DFT results

HfAg<sub>3</sub>NaS<sub>4</sub> [P-43m, cubic] was studied in LDA, where its conventional cell volume equals 208.8 Å³ and its number of atoms in the cell equals 9. RhLaSi [P2<sub>1</sub>3, cubic] was studied in PBE, where its unit cell volume equals 263.4 Å³ and its number of atoms in the cell equals 12. Ni<sub>2</sub>UAs<sub>2</sub> [P4/nmm, tetragonal] was studied in MACE-MPA-0 (machine-learned potential), where its conventional cell volume (Z = 2) equals 161.9 Å³. Within MS1, La2Si2O7 [C2/m] is found to have a cell volume of 324.8 Å³, a number of formula units Z of 2 and a volume per atom of 14.76 Å³. Fe<sub>4</sub>Rb<sub>3</sub>Ge<sub>16</sub> [I4/mmm, tetragonal] was studied in PBE, where its unit cell volume (Z = 2) equals 949.0 Å³. Within r2SCAN+rVV10, Mo<sub>2</sub>RhTe<sub>4</sub> [P-1, triclinic] is found to have a unit cell volume (28 atoms) of 704.5 Å³. WTaAuTe<sub>5</sub> [Pm, monoclinic] was studied in r2SCAN+rVV10, where its unit cell volume (Z = 2) equals 441.6 Å³ and its volume per atom equals 27.60 Å³. ZrSc<sub>2</sub>SrO<sub>6</sub> [R32, rhombohedral] was studied in PBEsol, where its unit cell volume (hexagonal axes, Z = 3) equals 376.2 Å³.